Simulation summary

With r2SCAN, we obtain for MoFe4Ir15 (P4/mmm) a Fe spin moment magnitude (with SOC) of 3.24 μB.
Calculations on amorphous HfO2–Al2O3 (67.5 mol% HfO2, 32.5 mol% Al2O3) with r²SCAN+rVV10 (remark: a learned potential made the glass) yield a harmonic specific heat at 100 K of 0.132 J/g·K, a harmonic specific heat at 150 K of 0.209 J/g·K, a harmonic specific heat at 200 K of 0.275 J/g·K, a harmonic specific heat at 250 K of 0.327 J/g·K, a harmonic specific heat at room temperature of 0.367 J/g·K and a harmonic specific heat at 400 K of 0.419 J/g·K.
Calculations on Mg14GaAl (Amm2) with r2SCAN yield an imaginary part of the interband dielectric function at 3 eV of 3.1 and an imaginary part of the interband dielectric function at 5 eV of 0.59.
With PET-MAD-S 1.6 (machine-learned potential), we obtain for Hf2MoSe3Te3 (P3m1) (remark: doubtful: it includes the strain energy of another functional's geometry) an E_f of -0.96 eV per atom.
Calculations on Mn2Fe2PdNi (P2/m) with HSE06 yield a calculated band gap of 0.00 eV.
With r2SCAN, we obtain for Ga2Al5N7 (R3m) a wavenumber of the lowest-lying optical phonon at the Brillouin zone centre (negative if imaginary) of 87.11 cm⁻¹, a lattice thermal conductivity (κxx + κyy + κzz)/3 at room temperature of 127.8 W m⁻¹ K⁻¹, a phonon thermal conductivity perpendicular to the c-axis at room temperature of 160.9 W m⁻¹ K⁻¹, a κL along the c axis at room temperature of 61.57 W m⁻¹ K⁻¹ and a direction-averaged lattice contribution to the thermal conductivity at room temperature with every element isotopically pure of 135.1 W m⁻¹ K⁻¹.
Calculations on thallium tetrafluoroaluminate (P4/mmm) with r2SCAN yield a wavenumber of the lowest-lying optical phonon at the Brillouin zone centre (negative if imaginary) of 26.76 cm⁻¹.
Calculations on the point defect Mo_i in WMoSe4 (P-6m2) with HSE06 (remark: further charges may be stable) yield a (1+/0) charge transition level above the VBM of 1.36 eV and a (1+/0) charge transition level below the CBM of 0.07 eV.